DFT results

Within AMSET (on r2SCAN's bands), OsSbSe in P21/c (light: sun, lifetime: 1, gap: G0W0, bands: semilocal) is found to have an electron mobility in the cell of 18.6 cm² V⁻¹ s⁻¹ and a hole mobility in the cell of 43.5 cm² V⁻¹ s⁻¹.